Ca3Te2Se [Immm], holes / HSE06 + spin-orbit coupling / Seebeck coefficient at 900 K and a carrier concentration of 1e+18 cm⁻³: 574 uV/K / Seebeck coefficient at 900 K and a carrier concentration of 1e+19 cm⁻³: 379 uV/K / Seebeck coefficient at 900 K and a carrier concentration of 1e+20 cm⁻³: 202 uV/K / Seebeck coefficient at 900 K and a carrier concentration of 1e+21 cm⁻³: 75 uV/K
Ca₂AlTaO₆ [P2₁/c], electron carriers / r2SCAN + spin-orbit coupling / Seebeck coefficient at 900 K and a carrier concentration of 1e+18 cm⁻³: -774 uV/K / Seebeck coefficient at 900 K and a carrier concentration of 1e+19 cm⁻³: -576 uV/K / Seebeck coefficient at 900 K and a carrier concentration of 1e+20 cm⁻³: -379 uV/K / Seebeck coefficient at 900 K and a carrier concentration of 1e+21 cm⁻³: -192 uV/K
Sr₃P₄ [Fdd2], electron carriers / r2SCAN + spin-orbit coupling (remark: The undoped crystal's own electrons and holes change the coefficient by 10 μV/K or more up to 10¹⁸ per cm³ at 900 K, and the second set's often at heavier doping and lower temperature too. Those values hang on the gap, and on giving electrons and holes the same relaxation time. r2SCAN usually makes a gap too narrow. HSE06 gives these bands a gap of 1.49 eV) / Seebeck coefficient at 900 K and a carrier concentration of 1e+18 cm⁻³: -602 uV/K / Seebeck coefficient at 900 K and a carrier concentration of 1e+19 cm⁻³: -493 uV/K / Seebeck coefficient at 900 K and a carrier concentration of 1e+20 cm⁻³: -300 uV/K / Seebeck coefficient at 900 K and a carrier concentration of 1e+21 cm⁻³: -120 uV/K
Sr₂AgSbO₆ [P2₁/c], electron carriers / HSE06 + spin-orbit coupling / Seebeck coefficient at 900 K and a carrier concentration of 1e+18 cm⁻³: -819 uV/K / Seebeck coefficient at 900 K and a carrier concentration of 1e+19 cm⁻³: -620 uV/K / Seebeck coefficient at 900 K and a carrier concentration of 1e+20 cm⁻³: -421 uV/K / Seebeck coefficient at 900 K and a carrier concentration of 1e+21 cm⁻³: -219 uV/K
α-ZnP₂O₆, electron carriers / HSE06 + spin-orbit coupling / Seebeck coefficient at 900 K and a carrier concentration of 1e+18 cm⁻³: -539 uV/K / Seebeck coefficient at 900 K and a carrier concentration of 1e+19 cm⁻³: -342 uV/K / Seebeck coefficient at 900 K and a carrier concentration of 1e+20 cm⁻³: -160 uV/K
Si2ON2 [Cmc21], holes / r2SCAN + spin-orbit coupling / Seebeck coefficient at 900 K and a carrier concentration of 1e+18 cm⁻³: 796 uV/K / Seebeck coefficient at 900 K and a carrier concentration of 1e+19 cm⁻³: 598 uV/K / Seebeck coefficient at 900 K and a carrier concentration of 1e+20 cm⁻³: 401 uV/K / Seebeck coefficient at 900 K and a carrier concentration of 1e+21 cm⁻³: 211 uV/K
Hg₂GeSiP₄ [I4̄], electron carriers / HSE06 + spin-orbit coupling / Seebeck coefficient at 900 K and a carrier concentration of 1e+18 cm⁻³: -514 uV/K / Seebeck coefficient at 900 K and a carrier concentration of 1e+19 cm⁻³: -326 uV/K / Seebeck coefficient at 900 K and a carrier concentration of 1e+20 cm⁻³: -172 uV/K
Ru2HfSi [Fm-3m], electrons / r2SCAN + spin-orbit coupling (remark: The undoped crystal's own electrons and holes change the coefficient by 10 μV/K or more up to 10¹⁸ per cm³ at 300 K, up to 10¹⁹ at 600 K and up to 10²⁰ at 900 K, and the second set's often at heavier doping and lower temperature too. Those values, of which some even have their sign reversed, hang on the gap, and on giving electrons and holes the same relaxation time. HSE06 gives these bands a gap of 0.80 eV) / Seebeck coefficient at 900 K and a carrier concentration of 1e+18 cm⁻³: 102 uV/K / Seebeck coefficient at 900 K and a carrier concentration of 1e+19 cm⁻³: 62 uV/K / Seebeck coefficient at 900 K and a carrier concentration of 1e+20 cm⁻³: -254 uV/K / Seebeck coefficient at 900 K and a carrier concentration of 1e+21 cm⁻³: -194 uV/K
Mg₃Ti₂O₇ [Cmc2₁], electron carriers / HSE06 + spin-orbit coupling / Seebeck coefficient at 900 K and a carrier concentration of 1e+18 cm⁻³: -830 uV/K / Seebeck coefficient at 900 K and a carrier concentration of 1e+19 cm⁻³: -632 uV/K / Seebeck coefficient at 900 K and a carrier concentration of 1e+20 cm⁻³: -434 uV/K / Seebeck coefficient at 900 K and a carrier concentration of 1e+21 cm⁻³: -241 uV/K
Ca₄Al₂Si₂O₁₁ [C2], valence-band holes / HSE06 + spin-orbit coupling / Seebeck coefficient at 900 K and a carrier concentration of 1e+18 cm⁻³: 846 uV/K / Seebeck coefficient at 900 K and a carrier concentration of 1e+19 cm⁻³: 648 uV/K / Seebeck coefficient at 900 K and a carrier concentration of 1e+20 cm⁻³: 449 uV/K / Seebeck coefficient at 900 K and a carrier concentration of 1e+21 cm⁻³: 248 uV/K
GeSeS [Pmm2], electron carriers / r2SCAN + spin-orbit coupling (remark: The undoped crystal's own electrons and holes change the coefficient by 10 μV/K or more up to 10¹⁹ per cm³ at 600 K and up to 10¹⁹ at 900 K, and the second set's often at heavier doping and lower temperature too. Those values hang on the gap, and on giving electrons and holes the same relaxation time. r2SCAN usually makes a gap too narrow. HSE06 gives these bands a gap of 0.92 eV) / Seebeck coefficient at 900 K and a carrier concentration of 1e+18 cm⁻³: -101 uV/K / Seebeck coefficient at 900 K and a carrier concentration of 1e+19 cm⁻³: -163 uV/K / Seebeck coefficient at 900 K and a carrier concentration of 1e+20 cm⁻³: -204 uV/K / Seebeck coefficient at 900 K and a carrier concentration of 1e+21 cm⁻³: -92 uV/K
β-Si₃N₄, electron carriers / r2SCAN + spin-orbit coupling / Seebeck coefficient at 900 K and a carrier concentration of 1e+18 cm⁻³: -683 uV/K / Seebeck coefficient at 900 K and a carrier concentration of 1e+19 cm⁻³: -486 uV/K / Seebeck coefficient at 900 K and a carrier concentration of 1e+20 cm⁻³: -302 uV/K / Seebeck coefficient at 900 K and a carrier concentration of 1e+21 cm⁻³: -176 uV/K
BaCa(BO₃)F [Cm], electron carriers / HSE06 + spin-orbit coupling / Seebeck coefficient at 900 K and a carrier concentration of 1e+18 cm⁻³: -558 uV/K / Seebeck coefficient at 900 K and a carrier concentration of 1e+19 cm⁻³: -361 uV/K / Seebeck coefficient at 900 K and a carrier concentration of 1e+20 cm⁻³: -175 uV/K
CaSb2F12 [P-1], electrons / HSE06 + spin-orbit coupling / Seebeck coefficient at 900 K and a carrier concentration of 1e+18 cm⁻³: -614 uV/K / Seebeck coefficient at 900 K and a carrier concentration of 1e+19 cm⁻³: -416 uV/K / Seebeck coefficient at 900 K and a carrier concentration of 1e+20 cm⁻³: -225 uV/K / Seebeck coefficient at 900 K and a carrier concentration of 1e+21 cm⁻³: -66 uV/K
Y3AlC [Pm-3m], holes / r2SCAN + spin-orbit coupling (remark: The undoped crystal's own electrons and holes change the coefficient by 10 μV/K or more up to 10²⁰ per cm³ at 300 K, up to 10²¹ at 600 K and up to 10²¹ at 900 K, and the second set's often at heavier doping and lower temperature too. Those values, of which some even have their sign reversed, hang on the overlap, and on giving electrons and holes the same relaxation time. r2SCAN can close a real gap. HSE06 gives these bands no gap) / Seebeck coefficient at 900 K and a carrier concentration of 1e+18 cm⁻³: -22 uV/K / Seebeck coefficient at 900 K and a carrier concentration of 1e+19 cm⁻³: -21 uV/K / Seebeck coefficient at 900 K and a carrier concentration of 1e+20 cm⁻³: -6 uV/K / Seebeck coefficient at 900 K and a carrier concentration of 1e+21 cm⁻³: 92 uV/K
IrAsP [P2₁/c], electron carriers / r2SCAN + spin-orbit coupling (remark: The undoped crystal's own electrons and holes change the coefficient by 10 μV/K or more up to 10¹⁸ per cm³ at 900 K, and the second set's often at heavier doping and lower temperature too. Those values hang on the gap, and on giving electrons and holes the same relaxation time. r2SCAN usually makes a gap too narrow. HSE06 gives these bands a gap of 1.30 eV) / Seebeck coefficient at 900 K and a carrier concentration of 1e+18 cm⁻³: -264 uV/K / Seebeck coefficient at 900 K and a carrier concentration of 1e+19 cm⁻³: -481 uV/K / Seebeck coefficient at 900 K and a carrier concentration of 1e+20 cm⁻³: -298 uV/K / Seebeck coefficient at 900 K and a carrier concentration of 1e+21 cm⁻³: -153 uV/K